crystal  symmetry  case  theory  remark  result
Mg$_3$HgS$_4$  Pmn2$_1$  Mg vacancy defect (VMg), 4b position, fractional coordinates 0.25, 0.67, 0.0  r2SCAN with HSE06 band edges  further charges may be stable  transition level ε(+2/+3) measured from the VBM 0.32 eV; transition level ε(+2/+3) measured down from the CBM 2.90 eV; transition level ε(-2/-1) measured from the VBM 1.76 eV; transition level ε(-2/-1) measured down from the CBM 1.46 eV
Bi$_2$OS$_2$  P4/nmm  F-on-S substitution (FS), Wyckoff 2c, x = 0.25, y = 0.25, z = 0.81  r2SCAN+rVV10 with HSE06 band edges  further charges may be stable  transition level ε(0/+1) measured from the VBM 1.28 eV; donor ionization energy (0/+1) 0.00 eV